crystal	space group	system	functional	remark	result
NaYP2O7	P2_1	-	r²SCAN	signs depend on the cell's orientation	electronic term of the EO tensor element r$_{22}$ 0.56 pm/V; electronic term of the EO tensor element r$_{32}$ -0.30 pm/V; electronic term of the EO tensor element r$_{12}$ -0.28 pm/V; electronic term of the EO tensor element r$_{61}$ -0.29 pm/V; electronic term of the EO tensor element r$_{43}$ -0.30 pm/V; electronic term of the EO tensor element r$_{41}$ -0.06 pm/V
MgCd$_{4}$O$_{5}$	I4/m	(100)-plane biaxial strain: +2%, cell clamped out of plane	r²SCAN	-	softest optical mode frequency at q = 0 (negative if unstable) -73.96 cm-1